Calculated properties

| formula | space group | method | result |
|---|---|---|---|
| B1 potassium bromide | - | PET-OMat-S (machine-learned potential) | cell volume V (8 atoms) 302.7 Å³ |
| Rh₃W | #194 | PET-OMat-S (machine-learned potential) | unit cell volume (Z = 2) 114.6 Å³ |
| ZrFe₂S₇ | #8 | r²SCAN+rVV10 | unit cell volume (Z = 4) 810.0 Å³; volume per atom 20.25 Å³ |
| lithium antimonate (LiSbO₃) | #12 | DFT-r2SCAN | unit-cell volume (Z = 4) 232.0 Å³ |
| Mo₂Ti₃ | #166 | MACE-MPA-0 (machine-learned potential) | cell volume V (hexagonal axes, 15 atoms) 242.7 Å³ |
| HgLi₂I₄ | #6 | DFT-r2SCAN | cell volume (Z = 1) 261.4 Å³; volume per atom 37.35 Å³ |
| LiKO | #64 | r²SCAN+rVV10 | volume of the conventional unit cell 341.8 Å³; number of formula units Z 8; volume per atom 14.24 Å³ |
| VTiC | #156 | MACE-MPA-0 (machine-learned potential) | cell volume V (Z = 1) 35.80 Å³; volume per atom 11.93 Å³ |
| TiV2Te6 | C2/m | r²SCAN+rVV10 | volume of the unit cell (18 atoms) 473.0 Å³ |
| K₂PI₅ | #107 | SevenNet-l3i5 (machine-learned potential) | conventional cell volume (16 atoms) 704.8 Å³ |
| Al₂Ga₄As₃P₃ | #156 | DFT-PBEsol | cell volume V 257.1 Å³; number of formula units Z 1 |
| Ga8C | Fmm2 | DFT-r2SCAN | volume of the conventional unit cell 3948 Å³; number of atoms in the cell 216 |